Computed values

At the SG4 level, the (101) face of Ba<sub>5</sub>Mg<sub>4</sub>Ga (P4/mmm, tetragonal) (8.1-Å-thick slab) shows a work function of 2.6 eV.